First-principles data

Calculations on orthorhombic ScIrAl (Pnma) with DFT-r2SCAN yield an imaginary part of the interband dielectric function at 0.5 eV of 59, an imaginary part of the interband dielectric function at 0.75 eV of 47, an imaginary part of the interband dielectric function at 1 eV of 39, an imaginary part of the interband dielectric function at 1.25 eV of 32, an imaginary part of the interband dielectric function at 1.5 eV of 24 and an imaginary part of the interband dielectric function at 2 eV of 16.
Calculations on hexagonal Fe2B3 (P6_3/mmc) with DFT-r2SCAN yield a bulk modulus K of 290 GPa.